Q: What does r²SCAN+U give for Rb3CrF7 (P4/mbm, No. 127)?
A: The shear modulus is 13.9 GPa, the Young's modulus is 36.0 GPa, the Poisson ratio is 0.30, the density is 3.87 g/cm³, the hydrostatic bulk modulus is 29.4 GPa and the universal anisotropy index is 2.6.